InSeI (indium selenoiodide) [R3m, no. 160] / HSE06+D3 / magnetic moment 0.00 μB per formula unit
K2NiHgH6 [Fm-3m] / r²SCAN+rVV10 / total spin moment 0.00 μB per formula unit
MnCaO2Cl [Cmcm, no. 63] / r²SCAN+U / magnetic moment per formula unit 0.00 μB
DyRh2Si [Cmcm] / GGA-PBE (remark: 4f moments left out) / total magnetic moment 0.00 μB/formula unit
Sn3SrSe4 [Pm-3m, no. 221] / r²SCAN+rVV10 / magnetic moment 0.00 μB/formula unit
MoP6 [Cmmm, no. 65] / r2SCAN meta-GGA / net moment per formula unit 0.00 μB
Cu2MgGe [Cmcm, no. 63] / r2SCAN meta-GGA / magnetic moment 0.00 μB/formula unit
RuCaBa2O6 [Fm-3m, no. 225] / GGA-PBEsol (remark: not the ground state) / total magnetic moment 1.89 μB/formula unit
Nb2CS MAX phase [P63/mmc] / GGA-PBE / magnetic moment per formula unit 0.00 μB
Ga3V2As3 [R32] / GGA-PBEsol (remark: another spin order may be lower) / total spin moment per formula unit 1.38 μB
NiScRhO5 [P3c1] / r²SCAN+U / total magnetic moment per formula unit 0.00 μB
ScY3O6 [Ia-3, no. 206] / r²SCAN+rVV10 / net moment 0.00 μB per formula unit